DFT results

orthorhombic Cs2SeF2Br3Cl (#42) was studied in r²SCAN+D3(BJ)-ATM (remark: doubtful: the cell and its end members may not have kept one structure), where its mixing enthalpy with respect to I4/mmm Cs2SeF2Cl4 and I4/mmm Cs2SeF2Br4 equals 2.365 meV/atom.